1. CuAgC4N6 [Amm2, No. 38], +2% biaxial strain in the (001) plane: r²SCAN mean electron mass 0.41 electron masses
2. Rb4Na2BiP [P-6m2, No. 187]: r2SCAN+rVV10 mean electron mass 0.14 electron masses